Calculations on intermetallic Ru6Pt6CuNi3 (#42) with r2SCAN meta-GGA yield a conventional cell volume of 868.8 Å³, a number of formula units Z of 4 and a volume per atom of 13.57 Å³.

Calculations on cerium iridium germanide (CeIrGe) (#62) with r2SCAN meta-GGA yield a conventional cell volume of 235.1 Å³, a number of atoms in the cell of 12 and a volume per atom of 19.59 Å³.

With DFT (PBEsol), we obtain for YScAu2O6 (P2/m) a conventional cell volume (Z = 1) of 135.4 Å³.

With DFT (PBEsol), we obtain for S (Pmma) a conventional cell volume (4 atoms) of 74.36 Å³.